{"formula": "Pd3NiSc4", "sg": "P4/mmm, No. 123", "xc": "DFT (r2SCAN)", "remark": "metallic, and in good metals electrons carry most of the heat", "bulk over shear modulus": 2.85, "longitudinal sound speed [km/s]": 5.13, "transverse sound speed [km/s]": 2.51, "mean sound speed [km/s]": 2.82, "Debye temperature [K]": 324, "minimum lattice thermal conductivity [W/(m K)]": 0.84}
{"formula": "BiSF", "sg": "Pnma, No. 62", "case": "n-type carriers", "xc": "r2SCAN+SOC", "Seebeck coefficient at 300 K (doping 1e+18 per cm³) [μV/K]": -567, "Seebeck coefficient at 300 K (doping 1e+19 per cm³) [μV/K]": -370, "Seebeck coefficient at 300 K (doping 1e+20 per cm³) [μV/K]": -182, "Seebeck coefficient at 300 K (doping 1e+21 per cm³) [μV/K]": -40}
{"formula": "V5Li7S12", "sg": "P-1, No. 2", "case": "double counting: fixed, bands: pbesol, kelvin: 600", "xc": "PBEsol+DMFT at 600 K with a fixed double counting, paramagnetic", "paramagnet's gap by DMFT [eV]": 0.0, "mass enhancement by DMFT": 2.87, "electronic heat capacity coefficient γ by DMFT, per formula unit [mJ/(mol K²)]": 132.3, "paramagnet's largest lasting local moment along one axis by DMFT [μB]": 1.96, "largest instantaneous local moment along one axis by DMFT [μB]": 2.40}
{"formula": "V2DyK3O8", "sg": "P-3m1, No. 164", "xc": "DFT (r2SCAN)", "formation energy [eV per atom]": -2.8}
{"formula": "POBr3(120) surface", "sg": "Pnma, No. 62", "xc": "r2SCAN+rVV10", "surface energy [J/m²]": 0.1}
{"formula": "Zn2HgCdS4", "sg": "P1, No. 1", "xc": "PET-OMat-S (machine-learned potential)", "bulk modulus [GPa]": 59}
{"formula": "SrCdIn2Cl6", "sg": "P4mm", "xc": "r2SCAN+rVV10", "energy above hull [meV/atom]": 99, "cohesive energy [eV/atom]": 3.26, "density [g/cm³]": 3.41}
{"formula": "NpMgK2Se4", "sg": "P2/m, No. 10", "xc": "r2SCAN+rVV10", "mean electron effective mass [electron masses]": 14.00}